First-principles data

Within the Boltzmann equation for a metal (on r2SCAN's electron-phonon coupling, with PBEsol's spin-orbit correction), Mo3Re2C4 (R3m) (spin-orbit: if heavy) is found to have a phonon-limited electrical resistivity at 300 K of 26.75 micro-ohm cm, a minimum over directions of the phonon-limited resistivity ρ at 300 K (r2SCAN, with SOC correction if any) of 25.60 micro-ohm cm, a r2SCAN electrical resistivity anisotropy ratio (max/min, including any SOC correction) of 1.15, an electron mean free path λ at 300 K (r2SCAN, with any SOC correction) of 5.9 nm, a τ_Drude (300 K, r2SCAN, SOC-corrected where applicable) of 10.4 fs and a r2SCAN resistivity of a square wire of width 8 nm at 300 K, including any spin-orbit correction of 37.4 micro-ohm cm.